DFT results

Q: What does DFT (PBEsol) give for tetragonal MnFe₂ZnN [P4/mmm] (remark: without LO-TO splitting)?
A: The top optical phonon is 593 cm-1.

Task: estimate the r2SCAN meta-GGA result for the 121Sb Mössbauer spectrum of Ca2LaSbO6 [P21/c].
Answer: isomer shift against InSb (Sb) 8.09 mm/s, quadrupole coupling (Sb) 1.21 mm/s, field gradient Vzz (Sb) -2.75 ×10²¹ V/m² and field gradient's asymmetry (Sb) 0.79